formula & symmetry & method & remark & result \\
\hline
Al5Sb3Se3 & Pmm2 & r2SCAN and r2SCAN+rVV10 & signs depend on the cell's orientation & ions' part of the Pockels coefficient (r13) 0.33 pm/V; ions' part of the Pockels coefficient (r42) -0.43 pm/V; ions' part of the Pockels coefficient (r51) 0.48 pm/V; ions' part of the Pockels coefficient (r23) -0.58 pm/V; ions' part of the Pockels coefficient (r33) -0.08 pm/V \\
Li3TaTe4 & P-43m & PBEsol & - & lowest optical phonon at the zone centre (negative if imaginary) 26.71 cm⁻¹; mean electronic relative permittivity 4.454; long-wavelength refractive index (mean over directions) 2.110; birefringence (extraordinary less ordinary index) 0.000 \\
Mg0.5Zn0.5SiO3 orthopyroxene & - & r2SCAN & - & electron density of states mass 0.47 m_e; effective density of conduction states at 300 K 8.1e+18 per cm³; distance to the next conduction band 0.35 eV; hole mass 8.2 m_e; hole density of states mass 6.9 m_e; effective density of valence states at 300 K 4.5e+20 per cm³ \\
LaNb2Os2 & I4/mmm & r2SCAN & - & states at Fermi level with spin-orbit coupling 0.62 per eV per atom; cohesive energy with spin-orbit coupling 6.70 eV/atom \\